Computed values

Formula & Symmetry & System & Functional & Remark & Result & measured \\
\hline
orthorhombic tin hafnium oxide (SnHfO$_4$) & Cmmm & - & DFT (r2SCAN) & - & E$_f$ -2.92 eV per atom & - \\
PbMgSe2 & Pmn21 & - & rev-vdW-DF2 & - & calculated density 6.36 g/cm³ & - \\
tetragonal lithium nickel palladium fluoride (Li$_2$NiPdF$_6$) & I4/mmm & - & r²SCAN+U & - & calculated density 3.49 g/cm³; signed distance to the hull of all other phases (positive above) 192 meV per atom & - \\
D03 Fe$_3$Ge & - & double counting: fixed, kelvin: 600 & PBEsol+DMFT at 600 K with a fixed double counting, paramagnetic & - & energy gap from paramagnetic DMFT 0.0 eV; largest persistent on-site moment along one axis in the paramagnetic DMFT solution 2.4 μB; max. local √⟨m_z²⟩ (DMFT) 2.64 μB & - \\
NaCl-type barium selenide & - & - & DFT (PBEsol) & - & computed lowest direct band-gap energy E$_{dir}$ 2.027 eV & smallest direct gap 3.66 eV (NaCl structure, 2 K, at X) \\
SrMg2Sb2 & P-3m1 & - & DFT-LDA & - & harmonic mean of the directional hole effective masses 0.227 m0 & - \\
Ca13Mg8Te7O42 & R3 & - & DFT (r2SCAN) & - & hydrostatic charge constant (d$_h$) 7.0 pC/N; minimum principal piezoelectric strain coefficient for a field along the polar axis -3.4 pC/N; highest piezoelectric charge constant in shear 13.9 pC/N; largest squared coupling factor of the thickness-shear mode 4.1 % & - \\
WC-type niobium nitride & - & - & optB88-vdW & - & lowest optical phonon frequency at Γ (imaginary shown as negative) 501.1 cm-1 & - \\
zinc blende aluminum phosphide & F$\bar{4}$3m & -0.8% biaxial strain in the (110) plane & GFN1-xTB (tight binding) & - & lowest optical phonon frequency at Γ (imaginary shown as negative) 372.6 cm-1 & - \\
cubic scandium oxide & - & - & DFT (r2SCAN) & - & calculated density 3.85 g/cm³; signed distance to the hull of all other phases (positive above) -898 meV per atom; cohesive energy of the solid 7.17 eV per atom & density 3.91 g/cm³ (cubic, single crystal), cohesive energy 7.07 eV per atom (heats of formation) \\
tetragonal ordered In$_{0.5}$Ga$_{0.5}$N & P$\bar{4}$m2 & - & DFT (PBEsol) & - & lowest optical phonon frequency at Γ (imaginary shown as negative) 146.1 cm-1; κ$_l$,avg (300 K) 93.94 W/m·K; lattice thermal conductivity κ$_⊥$ (normal to c) at room temperature 102.9 W/m·K; c-axis phonon thermal conductivity κ$_{ph}$ at room temperature 76.06 W/m·K; κ$_l$,avg (300 K, no isotope scattering) 100.8 W/m·K & - \\
3R-molybdenum diselenide & - & nanosheet, 2 layers & PBE+D3(BJ) & - & cleavage energy E$_{cl}$ 0.58 J m-2 & - \\
CuAlTe2 & I-42d & - & r²SCAN+rVV10 & - & calculated density 5.31 g/cm³; signed distance to the hull of all other phases (positive above) -32 meV per atom; cohesive energy of the solid 3.62 eV per atom & density 5.47 g/cm³ (chalcopyrite, 298 K) \\
Rb5NaP2 & P-6m2 & - & LAK & - & calculated density 2.90 g/cm³ & - \\
dolomite-type barium titanium borate & - & - & DFT (r2SCAN) & - & E$_f$ -3.05 eV per atom & - \\
marcasite-type nickel diselenide & - & - & DFT (r2SCAN) & - & calculated density 6.43 g/cm³; signed distance to the hull of all other phases (positive above) -36 meV per atom; cohesive energy of the solid 3.56 eV per atom & density 6.72 g/cm³ (kullerudite, calculated from cell, X-ray) \\
zinc blende beryllium selenide & - & - & DFT (PBEsol) & - & bulk elastic modulus 79 GPa & bulk modulus 92.2 GPa \\
cubic perovskite ScRh$_3$B & - & - & DFT (PBEsol) & - & mean density of states in a window of roughly ±0.2 eV centred on E$_F$ 0.627 states/eV per atom; shear modulus (VRH average) 109.2 GPa; Young's modulus E in the Hill approximation 280.9 GPa; stiffness matrix element C11 434.2 GPa; stiffness matrix element C12 110.8 GPa; stiffness matrix element C44 83.62 GPa & - \\
bismuth sulfide (Bi$_2$S$_3$) & - & nanosheet, two layers, parallel, S over Bi & HSE06+D3(BJ) & - & computed lowest direct band-gap energy E$_{dir}$ 1.422 eV & - \\
cubic Mn$_2$TiSn intermetallic & Fm$\bar{3}$m & - & r²SCAN+rVV10 & - & maximum local moment m$_{max}$ 3.42 μB; magnetization 0.92 T; magnitude of the spin polarisation P at the Fermi energy 34 % & - \\
TiRuSi & Pnma & Al substituting for Si, 25% Al & DFT (PBE) & doubtful: the average over energy may be far from the value at the Fermi level itself, and can even change the other way & mean density of states in a window of roughly ±0.4 eV centred on E$_F$ 0.586 states/eV per atom & - \\
rhombohedral Re$_2$Os$_2$Pt intermetallic & R$\bar{3}$m & - & DFT (r2SCAN) & - & atomic volume 14.5 Å3/atom & - \\
trigonal HfSiC$_2$ & P3m1 & - & HSE06@PBE & - & computed band-gap energy 1.94 eV & - \\
orthorhombic Li$_4$ScMgBi$_3$ intermetallic & C222$_1$ & start: r²SCAN & G0W0 from r²SCAN & - & lowest direct r2SCAN+G0W0 bandgap 1.99 eV; G₀W₀/r²SCAN gap difference E$_g$(direct) − E$_g$(fundamental) 0.08 eV & - \\